* BaOsRuO₆ (P312): r2SCAN meta-GGA (remark: doubtful) conventional cell volume 135.7 Å³, number of formula units Z 1
* CrSiO2 (P2/c): r2SCAN+U volume of the conventional unit cell (Z = 2) 85.36 Å³
* Si₃Ge₃N₈ (Pm): PET-OMat-S (machine-learned potential) volume of the conventional unit cell 162.7 Å³, number of formula units Z 1
* CdGa₂Se₂S₂ (C2): HSE06+D3 unit-cell volume 325.5 Å³, number of atoms in the cell 14
* Al₁₅Sn₈TcO₃₂ (P1): r2SCAN meta-GGA volume of the conventional unit cell (Z = 1) 794.6 Å³, volume per atom 14.19 Å³
* BaLaCuTe₃ (Pnma): HSEsol conventional cell volume 783.1 Å³, number of formula units Z 4
* InCu₂Sn₄ (R3̄m): r2SCAN+SOC cell volume V (hexagonal axes) 481.8 Å³, number of atoms in the cell 21
* WVS₄ (P6̄m2): PBE+D3(BJ) conventional cell volume (6 atoms) 101.5 Å³
* Pb₂ZrTaO₆ (R3m): HSE06 hybrid DFT unit cell volume (hexagonal axes) 415.5 Å³, number of atoms in the cell 30
* Sc₅ZrP₆ (C2/m): r2SCAN meta-GGA volume of the conventional unit cell 448.8 Å³, number of atoms in the cell 24, volume per atom 18.70 Å³
* La4YLiS8 (I-4): DFT (PBEsol) unit cell volume (28 atoms) 614.0 Å³
* CuInSe₂ (P4̄m2): r2SCAN meta-GGA cell volume 98.38 Å³, number of atoms in the cell 4